With HSE06 hybrid DFT, we obtain for K3CaCe2S6 [C2/m, no. 12] a calculated E_g (direct) of 0.32 eV. Calculations on Hf4C2AsTe [P-6m2] with GGA-PBEsol yield a min. optical phonon freq. at Γ (imag. as negative) of 75.59 1/cm, an e-ph resistivity at 300 K (I ∥ ab) of 19.32 μΩ·cm, a phonon contribution to the c-axis resistivity at 300 K of 56.80 μΩ·cm, an electron-phonon coupling strength λ of 0.294 and an average distance an electron travels between collisions at 300 K of 8.987 nm. With HSEsol, we obtain for Pb7CdSn8Te16 [Cm, no. 8] a net magnetic moment μ of 0.00 μB/atom. With r2SCAN meta-GGA, we obtain for LuYTa2O8 [P2, no. 3] (at the lattice parameters of LaYTa2O8) a static dielectric constant of 25.6. With r2SCAN meta-GGA, we obtain for HfZrC [P3m1, no. 156] a C11 of 321 GPa, a C12 of 64.1 GPa, a C13 of 50.1 GPa, a C33 of 258 GPa, a C44 of 22.6 GPa and a C14 of 27.1 GPa. Calculations on Mg6ZnFeO8 [Cmmm, no. 65] with r²SCAN+U yield a ΔE_hull of 20 meV atom⁻¹ and a density ρ of 4.32 g/cm3. With GGA-PBEsol, we obtain for TaRhNi4 [F-43m, no. 216] (-1% isotropic strain within the (111) plane) a N(E) within ~0.2 eV of E_F of 1.097 states/eV per atom, a strain energy per atom of 3.507 meV atom⁻¹ and a direction-averaged in-plane stress σ_ip (positive for tension) of -4.913 GPa. With r2SCAN meta-GGA, we obtain for V4CrGa [C2/m, no. 12] a C44 of 61.0 GPa, a C55 of 86.9 GPa, a C66 of 94.3 GPa, a C15 of -9.5 GPa, a C25 of -6.0 GPa and a C35 of 0.4 GPa.